We ran r2SCAN+rVV10 on C8H12F6N3P (space group P-1) and found that its electron mass (at 24° from [01−1]) is 4.0 m_e and its electron mass (at 4° from [111]) is 7.8 m_e.